First-principles data

* a-Sc2O3, O vacancy (V_O), mean across sites: hybrid DFT (HSE06) (remark: this method failed its lab check; a learned potential made the glass) E(2-/1-) - E_VBM 5.27 eV, E_CBM - E(2-/1-) 0.21 eV, E(0/2+) - E_VBM 4.29 eV, E_CBM - E(0/2+) 1.20 eV, E(2-/0) - E_VBM 5.15 eV, E_CBM - E(2-/0) 0.33 eV
* SrZn2Sb2 [P-3m1, no. 164], Al incorporated on the Zn sublattice (Al_Zn), growth conditions giving the lowest defect formation energy: r2SCAN+rVV10 with HSE06 band edges formation energy for E_F in the middle of the band gap 0.36 eV
* Ru6Ga5Sb [Immm, no. 71]: DFT (r2SCAN) Ru 4d partial density of states at the Fermi level per eV per Ru atom 1.13, Ga 4s partial density of states at the Fermi level per eV per Ga atom 0.037, Ga 4p partial density of states at the Fermi level per eV per Ga atom 0.11, Sb 5s partial density of states at the Fermi level per eV per Sb atom 0.037, Sb 5p partial density of states at the Fermi level per eV per Sb atom 0.10
* Ca3NiAu [C2/m, no. 12]: DFT (r2SCAN) ρλ figure of merit along the worst transport axis 31.5 ×10⁻¹⁶ Ω m²